* Zn₃SeS₂ in Cc, holes: r2SCAN with spin–orbit coupling absolute Seebeck coefficient S(T = 600 K) at doping level N = 1e+18 cm⁻³ 652 μV K⁻¹, absolute Seebeck coefficient S(T = 600 K) at doping level N = 1e+19 cm⁻³ 455 μV K⁻¹, absolute Seebeck coefficient S(T = 600 K) at doping level N = 1e+20 cm⁻³ 266 μV K⁻¹, absolute Seebeck coefficient S(T = 600 K) at doping level N = 1e+21 cm⁻³ 117 μV K⁻¹
* ordered In₀.₅Al₀.₅As₀.₂₅Sb₀.₇₅ in P3m1: PET-MAD-S 1.6+D3(BJ) (machine-learned potential) cell volume per atom 30.0 Å3/atom